formula & space group & theory & remark & result \\
\hline
V4FeGa & C2/m & r2SCAN meta-GGA & - & volume of the conventional unit cell 160.3 Å³; number of formula units Z 2 \\
Li2ZnCl4 & Fd-3m & DFT (PBEsol) & - & volume of the conventional unit cell 1075 Å³; number of atoms in the cell 56 \\
Zn8Ge3SiO16 & No. 81 & r2SCAN meta-GGA & - & volume of the conventional unit cell 332.1 Å³; number of formula units Z 1; volume per atom 11.86 Å³ \\
ScHf2Fe9 & No. 166 & DFT (PBEsol) & - & volume of the conventional unit cell (hexagonal axes, 36 atoms) 464.5 Å³ \\
ZrAg2 & I4/mmm & PET-OMAD-S (machine-learned potential) & - & volume of the conventional unit cell 109.6 Å³; number of formula units Z 2 \\
CaPdAl2Ge & No. 107 & HSE06 hybrid DFT & - & volume of the conventional unit cell 190.2 Å³; number of formula units Z 2 \\
NiZnGe & No. 139 & r2SCAN meta-GGA & - & volume of the conventional unit cell 175.9 Å³; number of atoms in the cell 12; volume per atom 14.66 Å³ \\
ScInAl2N4 & No. 99 & DFT (PBE) & - & volume of the conventional unit cell 84.54 Å³; number of formula units Z 1 \\
SnCu2Zn3O6 & P31m & DFT (PBEsol) & - & volume of the conventional unit cell (Z = 1) 148.6 Å³ \\
Tl4Nb2O7 & No. 164 & r2SCAN meta-GGA & - & volume of the conventional unit cell (13 atoms) 266.1 Å³ \\
Ag2BiF5 & No. 62 & r2SCAN meta-GGA & - & volume of the conventional unit cell 456.6 Å³; number of formula units Z 4 \\
antiperovskite Sr3SnO & Pm-3m & DFT (PBEsol) & - & volume of the conventional unit cell 132.6 Å³; number of formula units Z 1 \\
Mg16PdAl12 & No. 8 & r2SCAN meta-GGA & - & volume of the conventional unit cell (Z = 2) 1121 Å³ \\
Cs2SnI6 & Fm-3m & DFT-LDA & - & volume of the conventional unit cell (Z = 4) 1465 Å³; volume per atom 40.70 Å³ \\
AlB6N7 & R3 & r2SCAN meta-GGA & - & volume of the conventional unit cell (hexagonal axes) 395.1 Å³; number of atoms in the cell 42 \\
C32H22O2 & No. 14 & r²SCAN+D3(BJ) & - & volume of the conventional unit cell (112 atoms) 1048 Å³; volume per atom 9.357 Å³ \\
β-Li3PO4 & Pmn21 & mBEEF & - & volume of the conventional unit cell 152.1 Å³; number of formula units Z 2 \\
TaRuAs & F-43m & DFT (PBEsol) & - & volume of the conventional unit cell 206.2 Å³; number of formula units Z 4 \\
ZrTiCu2 & Cm & MACE-MPA-0 (machine-learned potential) & - & volume of the conventional unit cell 385.9 Å³; number of formula units Z 6; volume per atom 16.08 Å³ \\
BeMgGeTe4 & No. 82 & WC & - & volume of the conventional unit cell (Z = 2) 410.3 Å³ \\
lithium hydrosulfide & No. 26 & DFT (PBE) & - & volume of the conventional unit cell 191.4 Å³; number of atoms in the cell 12; volume per atom 15.95 Å³ \\
RbCaPSe4 & No. 11 & r²SCAN+rVV10 & - & volume of the conventional unit cell (14 atoms) 404.9 Å³ \\
Ta4Cu3PtAl8 & Immm & EAM (force field) & doubtful: it relaxed to a cell whose proportions differ from the given one's by over 8% & volume of the conventional unit cell 504.2 Å³; number of atoms in the cell 32 \\
Ba2Mg7 & R-3m & r2SCAN meta-GGA & - & volume of the conventional unit cell (hexagonal axes, Z = 6) 1672 Å³ \\